{"compound": "Ge with 50% Si, doped with 10^19.2 cm⁻³ B, grown at 900 °C", "method": "HSE (25% exact exchange in Si, 33% in Ge) defect energies in mass action", "log₁₀ of the hole density in cm⁻³": 19.20, "solute supersaturation Δμ [eV]": 0.215}
{"compound": "face-centered cubic Zr", "method": "DFT-PBE", "average DOS within approximately ±0.2 eV of the Fermi level [states/eV per atom]": 1.503, "Fermi velocity averaged over the Fermi surface [10⁵ m/s]": 4.821, "intraband plasma frequency ωp (isotropic average) [eV]": 6.578, "bulk resistivity × MFP, directional mean [10⁻¹⁶ Ω m²]": 5.887}
{"compound": "wurtzite MnO", "system": "double counting: following, kelvin: 600", "method": "PBEsol+DMFT at 600 K", "proportion of states on the magnetic ions at the poorer edge of the DMFT band gap, defined as 0 if the gap is absent or set by a broad band [%]": 0.0}
{"compound": "ScVRu2", "space_group": "Fm-3m", "method": "DFT-r2SCAN", "density [g/cc]": 8.48, "cohesive energy (E_coh) [eV/atom]": 5.82, "DOS(EF) [per eV per atom]": 0.19}